Simulation summary

r2SCAN predicts that SrMgB2O5 (No. 14) has a G of 39 GPa and a Young's modulus of 101 GPa.

r2SCAN+rVV10 gives Ti3VTe6 (No. 148) a C11 of 93.5 GPa, a C12 of 18.7 GPa, a C13 of 28.0 GPa, a C33 of 79.0 GPa, a C44 of 42.7 GPa and a C14 of -1.6 GPa.

r2SCAN gives CaGe2F6 (C2/c) a mean atomic volume of 19.9 Å³ per atom.

r2SCAN predicts that CeMgNi4 (F-43m) has a DOS-weighted average phonon frequency ω_av of 175 1/cm, a T_D derived from the average phonon frequency of 337 K, a largest gap in the vibrational density of states (VDOS) of 25 1/cm, a ZPE of 32.6 meV/atom and a specific isochoric heat capacity c_v at T = 298 K of 0.351 kJ/(kg K).

r2SCAN predicts that AgC3O5N5 (P21/c) has a C46 of 4.4 GPa.

HSE06 gives CaPdO3 (P63/mmc) a calculated band gap E_g of 3.07 eV.

r2SCAN+rVV10 with HSE06 band edges predicts that I-42d ZnSnSb2(110) on F-43m AlSb(110) (remark: not checked against measurements) has a valence band offset ΔE_v (positive if lower in AlSb) of 0.54 eV and a conduction band offset ΔE_c (positive if lower in AlSb) of -0.65 eV.

r2SCAN+U predicts that BaCr2PaO8 (No. 2) has a J_s of 0.17 T.

PBEsol predicts that LaPtAlO (P4/nmm) has a magnetic moment of 0.00 μ_B/atom.

r2SCAN predicts that MnCoAl5 (No. 123) has a G of 71.7 GPa, a Young's modulus of 176 GPa, a Poisson's ratio of 0.23, a crystallographic density D_x of 4.01 g/cm^3, a bulk modulus B of 109 GPa and a Ranganathan–Ostoja-Starzewski anisotropy index of 0.16.

r2SCAN gives dilute-limit Fe incorporation in Cr2As (No. 189) (remark: it replaces Cr; with a chemical potential of 0.0 eV for the replaced atom) an enthalpy of solution from the pure element of 0.32 eV.

SevenNet-l3i5 (machine-learned potential) predicts that InCdVBr6 (No. 149) has a mean atomic volume of 32.9 Å³ per atom.

r2SCAN gives CaNi3Zn2 (P6/mmm) an absorption cross section per unit volume of a small sphere in water from 400 to 700 nm of 23 μm²/μm³ and an absorption cross section per unit volume of a small sphere in water from 700 to 1350 nm of 4.5 μm²/μm³.

the RPA on formation and cohesion (on r2SCAN's orbitals) gives MgSn2O5 (No. 63) an E_coh (RPA) of 4.70 eV/atom.

r2SCAN+rVV10 gives the (11-20) surface of BaSrAs2 (P-62m) (ending in half a plane of Sr over 2 Ba, from the bulk band edges) a conduction band minimum below the vacuum level of 2.15 eV.

r2SCAN+rVV10 gives Ag15Ga10P13 (No. 143) (no spin) a ΔH_f of -0.23 eV/atom.

r2SCAN+rVV10 shifted to the HSE06 gap gives Ac4N2Se2S (No. 12) a calculated absorption onset relative to the band gap of 0.61 eV, a lowest photon energy with direct absorption coefficient α_dir ≥ 10 μm⁻¹ of 3.44 eV, an α_dir(589 nm) of 0.34 per μm and a theoretical maximum power conversion efficiency of a 0.5 μm thick solar cell from direct absorption of 13.7 %.

r2SCAN+rVV10 gives Ru(0001) on Re-ended ReB2(0001) (rhenium diboride structure) an interfacial work of separation of 5.44 J/m2, an adhesion work (no more than twice the surface energy of the metal) of 5.44 J/m2 and an interfacial spacing d of 2.30 Å.

r2SCAN+rVV10 with HSE06 band edges predicts that I-42d AgAlSe2(103) on I-42d AgInSe2(103) (remark: not checked against measurements) has a valence band offset ΔE_v (positive if lower in AgInSe2) of -0.40 eV and a conduction band offset ΔE_c (positive if lower in AgInSe2) of 1.03 eV.

r2SCAN gives Sc4GeS3 (I4/mmm) a main component V_zz of the EFG tensor at Ge of -1.59 ×10²¹ V/m², a Ge-site field-gradient asymmetry parameter of 0.00, an unsigned quadrupole coupling constant (QCC) of Ge of 7.55 MHz and a highest Ge NQR frequency of 1.26 MHz.

r2SCAN predicts that ScPaMoO6 (No. 163) has an absolute value of the spin moment μ_S at the Mo site (SOC included) of 0.97 μB and a total spin moment M_spin with spin–orbit coupling (SOC) of 1.99 μB per formula unit.

anisotropic Eliashberg theory in r2SCAN predicts that Sr2AlSi3 (Imm2) has a superconducting transition temperature from anisotropic Eliashberg theory in r2SCAN, including any correction for spin-orbit coupling of 1.5 K.

r2SCAN with HSE06 band edges predicts that V_N in InAl3N4 (No. 8) (site 2a at 0.42 0 0.73, in equilibrium with the phases into which the crystal would decompose) (remark: further charges may be stable) has a defect formation energy E^f for a mid-gap Fermi level of 1.43 eV.

EAM (force field) predicts that Pt2Au3 (No. 166) (at 8 GPa) has a mean atomic volume of 16.5 Å³ per atom.

HSE06 predicts that V_O in Ba2CaPd3O6 (No. 69) (site 32p at 0.19 0.12 0.4) has a (+/0) donor level above the valence band of 0.42 eV, a (+/0) donor level below the conduction band of 2.64 eV, a (0/-) acceptor level above the valence band of 2.01 eV and a (0/-) acceptor level below the conduction band of 1.05 eV.

HSE06 gives A15 V3Au (Pm-3n) (+1.6% biaxial strain in the (110) plane, other dimensions held) a lowest optical-branch frequency at the BZ center (negative for an imaginary mode) of 101.6 1/cm.

r2SCAN predicts that Sn-119 Moessbauer spectrometry of Mg8Pd2Sn3 (No. 65) has a mean isomer shift δ with respect to CaSnO3 or SnO2 of 2.20 mm/s.

r2SCAN predicts that CuGa5S8 (No. 111) has a valence-band hole effective mass within the ab plane of 1.3 m₀.

r2SCAN predicts that Ba2Pt4Ga3Al (No. 115) has a DOS at E_F with SOC of 0.51 per eV per atom.

r2SCAN gives Sb-121 Moessbauer spectrometry of Mg14FeSb (No. 187) a chemical isomer shift of antimony with respect to InSb of -0.84 mm/s, a Sb quadrupole interaction eQV_zz of -1.77 mm/s and a Sb-site field-gradient asymmetry parameter of 0.09.

MACE-MPA-0 (machine-learned potential) gives Y2PdGa (No. 123) a lowest optical-branch frequency at the BZ center (negative for an imaginary mode) of 81.09 1/cm.

r2SCAN predicts that YAlGeO5 (No. 55) has a magnetic moment of 0.00 μ_B/atom.